Formula & Symmetry & Theory & Superconducting transition temperature from isotropic Eliashberg theory [K] \\
\hline
trigonal Ti$_3$Ru$_3$AsP$_2$ & P3 & isotropic Eliashberg theory in PBEsol & 17.1 \\